Calculated properties

Crystal	Space group	System	Theory	Remark	Formation energy with the Fermi level at midgap [eV]
beta-Ga2O3	-	sulfur substitutional on oxygen (SO), 4i site, fractional coordinates 0.16, 0, 0.61, growth regime where this defect forms most readily	r2SCAN with HSE06 band edges	further charges may be stable	1.31
BaSr2O3	Immm	lanthanum substitutional on strontium (LaSr), growth conditions most conducive to defect formation	r2SCAN with HSE06 band edges	-	-1.45
sulvanite Cu3NbTe4	-	native copper interstitial (Cu(i)), growth conditions most conducive to defect formation	r2SCAN+rVV10 with HSE06 band edges	-	0.71
RbTi2Br9	P2/c	bromine vacancy defect (VBr), Wyckoff position 4g (0.29, 0.4, 0.45), in equilibrium with the host's decomposition products	r2SCAN+rVV10 with HSE06 band edges	further charges may be stable	0.44
Bi2WO4(TeO3)2	C2/c	Er on Bi's site, in the growth that favours it most	r2SCAN+rVV10 with HSE06 band edges	-	0.33
stibnite Sb2S3	Pnma	magnesium substitutional on antimony (MgSb), Wyckoff position 4c at (0.35, 0.25, 0.97), growth conditions giving the defect its lowest formation energy	r2SCAN+rVV10 with HSE06 band edges	further charges may be stable	0.39
BaSi2O2N2	Pbcn	Al on Si's site, in the growth that favours it most	r2SCAN with HSE06 band edges	further charges may be stable	1.45
KSb	P21/c	nitrogen substitutional on antimony (NSb), 4e site at (0.32, 0.6, 0.29), most favorable growth conditions for the defect	r2SCAN+rVV10 with HSE06 band edges	-	2.75